DFT results

| formula | symmetry | functional | result |
|---|---|---|---|
| Sb contact to SiGe(001) | - | r2SCAN | interface energy E_int 0.626 J m-2 |
| monoclinic GaAlBSb₃ | Cm | r2SCAN | atomic volume 25.1 A^3/atom |